Calculated properties

r2SCAN gives V3Rh4Pd (Pmma) an avg. Bader charge (V) of 1.11 e, an avg. Bader charge (Rh) of -0.72 e and an avg. Bader charge (Pd) of -0.42 e. r2SCAN+rVV10 gives rhombohedral In₂ScTlBr₆ (R3̄) an E_above_hull of 39 meV/atom, a cohesive energy of 3.31 eV atom⁻¹, a theoretical density of 4.67 g/cm³ and a formation energy E_f calculated with spin–orbit coupling (SOC) of -1.214 eV atom⁻¹. r2SCAN gives the (100) surface of UMn2 (Fd-3m) (ending in half a plane of U over 2 Mn) a surface energy γ of 1.79 J/m². r2SCAN gives Sr3Ga2 (P4/mbm) a Drude plasma frequency of 2.38 eV, a root mean square (RMS) electron velocity on the Fermi surface of 3.13 ×10⁵ m/s, a resistivity–mean free path product (ρλ) of 29.7 ×10⁻¹⁶ Ω m², a lowest free-carrier plasma energy of 2.22 eV, a largest principal plasma frequency of 2.68 eV and a product of bulk resistivity and mean free path (ρ_0λ) along the optimal axis of 23.4 ×10⁻¹⁶ Ω m². r2SCAN gives orthorhombic AgLa₆Si₂ (Immm) an average Bader volume per La atom of 30.3 Å^3, an average Bader volume per Ag atom of 37.9 Å^3 and an average Bader volume per Si atom of 29.6 Å^3. r2SCAN predicts that tetragonal Rh₂LaCa (P4/mmm) has a N(E_F) of 0.33 per eV per atom. rMS-RPBEl predicts that tetragonal MgSrBa₂ (P4/mmm) (lattice parameters set to Ba₂SrZn values) has a near-Fermi-level density of states (DOS, window half-width ≈ 0.2 eV) of 1.231 states/eV per atom. r2SCAN gives a random alloy of ZrGeSi (Si content 50%) (Pnma) an alloy mixing energy E_mix of 5.9 meV/atom, an interaction parameter of mixing Ω_mix of 0.047 eV per shared site, a theoretical density of 6.45 g/cm³ and a relative volume deviation from Vegard's law of -0.1 %.